CoBiS (Pmn21)
functional: hybrid DFT (HSE06)
cell volume V: 108.4 Å³
number of formula units Z: 2
volume per atom: 18.07 Å³